## Mn2Pd5Ge (Pbam, orthorhombic)
r²SCAN results
E_form: -0.51 eV per atom

## C14H10N2O6V (P-1, triclinic)
r2SCAN+rVV10 results
E_form: -0.50 eV per atom

## Ag(NO3)2 (C2/c)
r2SCAN+D4 results
E_form: -0.23 eV per atom

## SrAu3Ni2 (P6/mmm, hexagonal)
GGA-PBEsol results
E_form: -0.27 eV per atom

## K3Cr(AsO4)2 (P-3m1, trigonal)
r2SCAN+U results
E_form: -1.92 eV per atom

## Na2TcPb (P4/nmm)
r²SCAN results
E_form: 0.22 eV per atom

## SrCa3Se8 (P2, monoclinic)
r²SCAN results
E_form: -1.47 eV per atom

## LaAgGa (Imm2, orthorhombic)
r²SCAN results
E_form: -0.56 eV per atom

## PdSb2 (Pnnm, orthorhombic)
HSE results
E_form: -0.44 eV per atom

## Rb3KZn2Sn2 (Pm, monoclinic)
r²SCAN results
E_form: -0.24 eV per atom

## CsPuGeS4 (P-1, triclinic)
r2SCAN+rVV10 results
E_form: -1.40 eV per atom

## Ba2MnPd4As3 (P-4m2, tetragonal)
r²SCAN results
E_form: -0.77 eV per atom

## Al5Zn (P-6m2, hexagonal)
HSE results
E_form: 0.05 eV per atom

## SrPd3P2 (C2/m)
r²SCAN results
E_form: -0.82 eV per atom

## Sr6HfO8 (Fm-3m, cubic)
r²SCAN results
E_form: -3.18 eV per atom

## Co14Pd2Si16B (P1), no spin
r²SCAN results
E_form: -0.37 eV per atom